First-principles data

[PBEsol+D3(BJ)] Li2CdCl2Br2 [Cmmm, No. 65]: lowest optical phonon at the zone centre (negative if imaginary) = 78.15 cm⁻¹
[r2SCAN+U] Bi3FeCr2O12 [C2/c, No. 15]: electron density of states mass = 5.1 m_e, effective density of conduction states at 300 K = 2.9e+20 per cm³, distance to the next conduction band of its spin = 0.00 eV, hole mass = 3.8 m_e, hole density of states mass = 5.1 m_e, effective density of valence states at 300 K = 2.9e+20 per cm³
[DFT (PBEsol)] ordered Ba2Zn0.5Cd0.5 [Cmmm, No. 65]: formation energy = -0.17 eV/atom
[GFN1-xTB (tight binding)] In2Al2P3As [R3m, No. 160]: volume = 24.0 Å³/atom
[r2SCAN meta-GGA] Y2TaRu5B2 [P4/mbm]: absorption of a small sphere in water (400 to 700 nm) = 8.9 μm²/μm³, absorption of a small sphere in water (700 to 1350 nm) = 7.0 μm²/μm³
[r2SCAN meta-GGA] Lu2ScAlO6 [C2/m, No. 12], +3% strain along the [010] axis, no transverse cell relaxation: mean electron effective mass = 0.60 m_e
[PBE0] Cs2N3Br [P4/mbm, No. 127]: computed widest gap near the Fermi level = 5.997 eV, computed gap between filled and empty levels = 5.997 eV
[HSE06 hybrid DFT] Sc2(CN2)3 (scandium carbodiimide) [R-3c, No. 167], (01-12) surface plane, top layer N, then C, from the bulk band edges: surface ionization energy = 7.51 eV